DFT results

We ran r2SCAN+U on Cs2CuPuI6 (C2/m) and found that its conventional cell volume is 896.6 Å³ and its number of atoms in the cell is 20. When LaRu3C (Pm-3m) is calculated with PBE, the conventional cell volume (Z = 1) is 75.45 Å³. We ran PBEsol on Sc3Cu4Ge4 (Immm) and found that its conventional cell volume is 339.0 Å³ and its number of formula units Z is 2. When calcite-type iron(III) borate is calculated with PBEsol (remark: not the ground state), the conventional cell volume (hexagonal axes) is 268.6 Å³ and the number of atoms in the cell is 30. We ran r²SCAN on Mg2PdAl3 (P63/mmc) and found that its conventional cell volume is 204.8 Å³ and its number of atoms in the cell is 12. When Y3Rh2Ag (P4/mmm) is calculated with r²SCAN, the conventional cell volume (6 atoms) is 127.5 Å³. We ran GAM on CdZn3Se3Te (Ima2) and found that its conventional cell volume is 898.7 Å³, its number of formula units Z is 4 and its volume per atom is 28.08 Å³. When FeMn2PtNi4 (Pmmm) is calculated with PBEsol (remark: not the ground state; doubtful: it relaxed to a cell whose proportions differ from the given one's by over 8%), the conventional cell volume is 91.83 Å³ and the number of atoms in the cell is 8. We ran r²SCAN on Lu2Fe3Si5 (Ibam) and found that its conventional cell volume (Z = 4) is 562.5 Å³ and its volume per atom is 14.06 Å³. When CaNiPtO4 (Imma) is calculated with r2SCAN+U, the conventional cell volume (Z = 4) is 348.6 Å³ and the volume per atom is 12.45 Å³. When NiZnAs (F-43m) is calculated with r²SCAN, the conventional cell volume is 177.5 Å³ and the number of atoms in the cell is 12. We ran HSE06 on Zn2SiF6 (Pa-3) and found that its conventional cell volume is 538.6 Å³, its number of atoms in the cell is 36 and its volume per atom is 14.96 Å³.